DFT results

We ran r2SCAN+rVV10 on CsNaReS4 [P21/m] and found that its energy above the hull (EAH) is 57 meV/atom, its cohesive energy per atom is 4.05 eV per atom, its DOS(E_F) is 0.41 per eV per atom, its Sommerfeld parameter γ from the bare DOS at E_F is 6.79 mJ/(mol K²), its mass per unit volume is 4.02 g/cm³ and its formation energy per atom including spin-orbit coupling is -0.864 eV per atom.
We ran r2SCAN on Ti4In5Al [P4/m] and found that its energy above the hull (EAH) is 65 meV/atom, its cohesive energy per atom is 3.66 eV per atom, its DOS(E_F) is 0.52 per eV per atom, its Sommerfeld parameter γ from the bare DOS at E_F is 12.3 mJ/(mol K²) and its mass per unit volume is 6.87 g/cm³.
We ran r2SCAN on La6Ir2O [P21/c] and found that its energy above the hull (EAH) is 30 meV/atom, its cohesive energy per atom is 5.65 eV per atom, its DOS(E_F) is 0.74 per eV per atom, its Sommerfeld parameter γ from the bare DOS at E_F is 15.75 mJ/(mol K²), its mass per unit volume is 8.21 g/cm³ and its formation energy per atom including spin-orbit coupling is -1.118 eV per atom.
We ran r2SCAN on SrCo2GeAs [I4mm] and found that its energy above the hull (EAH) is 80 meV/atom, its cohesive energy per atom is 4.08 eV per atom, its DOS(E_F) is 0.44 per eV per atom, its Sommerfeld parameter γ from the bare DOS at E_F is 5.20 mJ/(mol K²) and its mass per unit volume is 6.58 g/cm³.